Simulation summary

According to r²SCAN+rVV10, Ag₂AuAsSe₄ (I4̄) has a reflectance trough wavelength of 740 nm and a dip reflectance of 24 %.

At the r²SCAN+U and PBEsol+U level, Sr3TiMo2O9 (C2) shows a maximum polar-mode LO frequency ω_LO of 808 cm-1.

At the r²SCAN level, the Y-Hf-Sn compound YHf₂Sn (Cmcm) shows a C44 of 50.6 GPa, a C55 of 90.3 GPa and a C66 of 52.4 GPa.

According to r²SCAN, TbH₃ (terbium trihydride) (P3̄c1) has a Pugh's ratio B/G of 1.43, a longitudinal sound velocity of 4.81 km/s, a v_t of 2.89 km/s, a mean sound speed of 3.20 km/s, a Debye temperature θ_D of 447 K and a minimum lattice thermal conductivity of 1.3 W/m·K.